Formula  Space group  Theory  Result
Ti3AuC  Pm-3m  r2SCAN  DOS(E$_F$) (with SOC) 0.38 per eV per atom
orthorhombic AuSr$_2$As  No. 38  r2SCAN+rVV10  DOS(E$_F$) (with SOC) 0.09 per eV per atom
monoclinic SnGa$_3$Au$_7$  No. 12  r2SCAN  DOS(E$_F$) (with SOC) 0.31 per eV per atom
tetragonal Al$_4$AuPd  No. 123  r2SCAN  DOS(E$_F$) (with SOC) 0.35 per eV per atom
Y3Rh2PtIn3  P-62m  r2SCAN  DOS(E$_F$) (with SOC) 0.55 per eV per atom
orthorhombic IrNiMo  No. 44  r2SCAN  DOS(E$_F$) (with SOC) 0.76 per eV per atom
orthorhombic IrCa$_3$  No. 63  r2SCAN+rVV10  DOS(E$_F$) (with SOC) 0.57 per eV per atom; atomization energy per atom with SOC 3.62 eV/atom
Ca3Pt2Al2  Pbcm  r2SCAN  DOS(E$_F$) (with SOC) 0.43 per eV per atom; atomization energy per atom with SOC 4.27 eV/atom
monoclinic TaZrS$_4$  No. 10  r2SCAN+rVV10  DOS(E$_F$) (with SOC) 0.36 per eV per atom; atomization energy per atom with SOC 5.79 eV/atom
Ce2WN4  I4/mmm  r2SCAN  DOS(E$_F$) (with SOC) 0.49 per eV per atom
Y8Te  P-62m  r2SCAN  DOS(E$_F$) (with SOC) 0.86 per eV per atom
tetragonal SnAg$_2$BaGe  No. 107  r2SCAN  DOS(E$_F$) (with SOC) 0.35 per eV per atom
monoclinic Pt$_8$Rh$_2$Zr  No. 12  r2SCAN  DOS(E$_F$) (with SOC) 1.13 per eV per atom; atomization energy per atom with SOC 5.59 eV/atom
rhombohedral Y$_8$Si$_3$PTe$_3$  No. 166  r2SCAN+rVV10  DOS(E$_F$) (with SOC) 0.36 per eV per atom
MnCuAu2  P4/mmm  r2SCAN  DOS(E$_F$) (with SOC) 0.31 per eV per atom
cubic Zn$_4$TaTi  No. 216  r2SCAN  DOS(E$_F$) (with SOC) 0.51 per eV per atom; atomization energy per atom with SOC 3.18 eV/atom
tetragonal GaNiIr$_2$  No. 123  r2SCAN  DOS(E$_F$) (with SOC) 0.64 per eV per atom
tetragonal Zn$_3$Au$_4$Mn  No. 139  r2SCAN  DOS(E$_F$) (with SOC) 0.27 per eV per atom
orthorhombic SnRu$_4$Nb$_3$  No. 51  r2SCAN  DOS(E$_F$) (with SOC) 0.85 per eV per atom
orthorhombic NiTaZr  No. 69  r2SCAN  DOS(E$_F$) (with SOC) 0.77 per eV per atom; atomization energy per atom with SOC 6.15 eV/atom
triclinic Au$_5$Ag$_2$Mg$_2$  No. 2  r2SCAN  DOS(E$_F$) (with SOC) 0.27 per eV per atom
Sr2Pt6BAs  I4mm  r2SCAN  DOS(E$_F$) (with SOC) 0.17 per eV per atom
rhombohedral Ga$_4$ZnPt$_2$  No. 166  r2SCAN  DOS(E$_F$) (with SOC) 0.42 per eV per atom
tetragonal Sn$_6$Rh$_4$La  No. 121  r2SCAN  DOS(E$_F$) (with SOC) 0.34 per eV per atom
monoclinic In$_7$Pt$_4$Sr$_3$  No. 12  r2SCAN  DOS(E$_F$) (with SOC) 0.38 per eV per atom
Ca3Pt8In  R3m  r2SCAN  DOS(E$_F$) (with SOC) 0.45 per eV per atom
monoclinic Au$_6$Pd$_3$Ti$_2$  No. 12  r2SCAN  DOS(E$_F$) (with SOC) 0.43 per eV per atom
orthorhombic NiCoTh$_2$Si$_4$  No. 38  r2SCAN  DOS(E$_F$) (with SOC) 0.29 per eV per atom
tetragonal InAu$_3$Mg$_2$  No. 123  r2SCAN  DOS(E$_F$) (with SOC) 0.27 per eV per atom
Mg5PtZn4  P4/mmm  r2SCAN  DOS(E$_F$) (with SOC) 0.28 per eV per atom; atomization energy per atom with SOC 2.20 eV/atom
tetragonal Ru$_2$VHf$_3$  No. 123  r2SCAN  DOS(E$_F$) (with SOC) 0.23 per eV per atom; atomization energy per atom with SOC 6.43 eV/atom
orthorhombic Pb$_3$Cd$_3$Y$_2$  No. 47  r2SCAN  DOS(E$_F$) (with SOC) 0.43 per eV per atom